Computed values

[r2SCAN] monoclinic Sr2Ag2Ga(010) slab in C2/c, 12.1 Å slab: mean nearest-neighbour (NN) spacing = 2.909 Å, film thickness t from the outermost nuclear positions = 10.92 Å, minimum atomic pair distance r_min = 2.627 Å
[r2SCAN+rVV10] trigonal EuBr2·6H2O in P321: electron DOS mass m_de = 0.30 m_e, conduction band effective density of states N_c at 300 K = 4.2e+18 cm^-3, splitting between the lowest CB and the next like-spin CB = 2.01 eV, exchange splitting between the conduction band minima of the two spin channels = 0.05 eV, valence-band density-of-states effective mass = 39 m_e, N_v at 300 K = 6.1e+21 cm^-3
[r2SCAN+rVV10] orthorhombic C2H7N4NaO2(110) slab in Pnma, top layer H (out of H4N4), then H (out of NaCHO2), C (out of CHN2), half a layer of H, HN2 (out of CHN2), NaCO2 (out of NaCHO2), H, H3N4 (out of H4N4) and H: filled surface-state level above E_v = 0.18 eV, average surface stress (f_xx + f_yy)/2 (positive in tension) = 0.1 N/m
[HSE06+SOC] rock-salt NaCl in Fm-3m, holes: Seebeck coefficient at 900 K and a carrier concentration of 1e+18 cm⁻³ = 884 μV/K, Seebeck coefficient at 900 K and a carrier concentration of 1e+19 cm⁻³ = 686 μV/K, Seebeck coefficient at 900 K and a carrier concentration of 1e+20 cm⁻³ = 488 μV/K, Seebeck coefficient at 900 K and a carrier concentration of 1e+21 cm⁻³ = 297 μV/K
[r2SCAN] tetragonal WO3 in P4/ncc, -0.75% uniaxial strain along [001]: theoretical E_g (direct) = 1.459 eV; vs measured: unstrained WO3 (P21/c): smallest direct gap = 3.5 eV (direct optical gap, photoelectrochemical)
[PBE0] monoclinic Li6Mn2ON2S in Pc: largest atomic magnetic moment = 3.82 μB, magnetization = 0.00 T
[r2SCAN] Ba6Ir5Te16 in C2/m: enthalpy of formation = -1.02 eV/atom
[r2SCAN] cubic PbZn3Te4 in P-43m (remark: doubtful: the gap is so narrow that the bands may be inverted): hole conductivity effective mass (directional harmonic mean) = 0.517 m_e